DFT results

Ir2KO4 (space group No. 11) / r²SCAN (remark: the magnetic order is undecided) / net moment 0.00 μB/atom
rock-salt CaS (space group Fm-3m) / r²SCAN+SOC / valence split off energy 0.090 eV / valence spin splitting 0.00 meV / valence spin splitting coefficient α 0.00 eV Å / conduction spin splitting 0.00 meV / conduction spin splitting coefficient α 0.00 eV Å